[HSE06] MgAuCuSn (space group F-43m, #216): unit cell volume (16 atoms) = 286.9 Å³
[SCAN] bcc platinum: unit cell volume = 29.96 Å³, number of atoms in the cell = 2
[PBE+D3(BJ)] In3GaTeSe3 (space group Cm, #8): unit cell volume (16 atoms) = 470.3 Å³
[r2SCAN] Ag2Zn2TeO6 (space group C2/m, #12): unit cell volume = 306.7 Å³, number of formula units Z = 2
[OFR2] HfTiAu2 (space group P4mm): unit cell volume (4 atoms) = 70.79 Å³
[r2SCAN+rVV10] Ti2Cr2CN (space group Imma, #74): unit cell volume = 251.7 Å³, number of atoms in the cell = 24
[MACE-MPA-0 (machine-learned potential)] Sr2Ag2NiO2Se2 (space group I4/mmm, #139): unit cell volume = 343.3 Å³, number of formula units Z = 2
[r2SCAN] SrSiOSe2 (space group P2_12_12_1, #19): unit cell volume (20 atoms) = 474.3 Å³
[PBEsol] HfTi3Ta4Ge4 (space group I4mm, #107): unit cell volume = 408.6 Å³, number of atoms in the cell = 24
[r2SCAN] Mg4Ag3Au (space group Im-3m): unit cell volume = 285.4 Å³, number of formula units Z = 2
[r2SCAN+rVV10] Mg2Be2Te3Se (space group C2, #5): unit cell volume = 411.8 Å³, number of formula units Z = 2
[rev-vdW-DF2] Hf2SnS4Se2 (space group P3m1, #156): unit cell volume (Z = 1) = 210.6 Å³
[PET-OMat-S (machine-learned potential)] CoSi (space group C2/m): unit cell volume (Z = 8) = 189.8 Å³
[r2SCAN+rVV10] RbInTe (space group Cmcm): unit cell volume (12 atoms) = 462.8 Å³
[PBEsol] FeCo5Ni12 (space group Cmmm): unit cell volume = 375.8 Å³, number of atoms in the cell = 36, volume per atom = 10.44 Å³
[r2SCAN+rVV10] Cs2Ti2O5 (space group P-43m): unit cell volume (18 atoms) = 405.9 Å³
[LDA] Ba3CuN2O (space group P4/mmm, #123): unit cell volume = 140.7 Å³, number of atoms in the cell = 7
[r2SCAN+rVV10] Rb3AgO2 (space group Ibam, #72): unit cell volume (24 atoms) = 556.6 Å³, volume per atom = 23.19 Å³
[PET-OMat-S (machine-learned potential)] Pb2TiReO6 (space group Fm-3m, #225): unit cell volume = 513.6 Å³, number of atoms in the cell = 40
[HSE06] ramsdellite titanium(IV) oxide (space group Pnma, #62): unit cell volume = 136.2 Å³, number of atoms in the cell = 12, volume per atom = 11.35 Å³
[BLYP+D4] SrBi2O6 (space group P-31m, #162): unit cell volume (9 atoms) = 145.7 Å³, volume per atom = 16.18 Å³
[PET-OMat-S+D3(BJ) (machine-learned potential)] C12H18Cd2Cl4N6Se2 (space group P-1): unit cell volume = 541.1 Å³, number of formula units Z = 1
[r2SCAN+U] Na2GaMoF8 (space group Cmmm, #65): unit cell volume = 316.8 Å³, number of formula units Z = 2, volume per atom = 13.20 Å³
[r2SCAN] Ta2MoN3 (space group P-6m2, #187): unit cell volume (6 atoms) = 63.37 Å³